Simulation summary

With DFT-r2SCAN, we obtain for SrMg2Ga2N4 [Cm] (at T = 300 K) a 50% thermal conductivity accumulation frequency of 72 cm⁻¹ and a 90% thermal conductivity accumulation frequency of 264 cm⁻¹.
With DFT-r2SCAN, we obtain for GaAlO3 [Pna21] (at T = 300 K) a 50% thermal conductivity accumulation frequency of 75 cm⁻¹ and a 90% thermal conductivity accumulation frequency of 236 cm⁻¹.
Calculations on CuCoFeF6 [P42nm] (at T = 300 K) with r2SCAN+U yield a 50% thermal conductivity accumulation frequency of 77 cm⁻¹ and a 90% thermal conductivity accumulation frequency of 200 cm⁻¹.
Calculations on Ca2Ag3RuO6 [C2/m] (at T = 300 K) with DFT-r2SCAN yield a 50% thermal conductivity accumulation frequency of 87 cm⁻¹ and a 90% thermal conductivity accumulation frequency of 225 cm⁻¹.